DFT results

According to revTPSS, 2H-Ag has a volume of the unit cell of 33.37 Å³ and a number of atoms in the cell of 2. According to PBEsol, ScInAlBP4 (Cm) has a volume of the unit cell of 289.1 Å³ and a number of atoms in the cell of 16.